Calculated properties

FeCuO3 in R-3 was studied in HSE06, harmonic, where its mean frequency of O's phonons by HSE06 equals 447 cm⁻¹.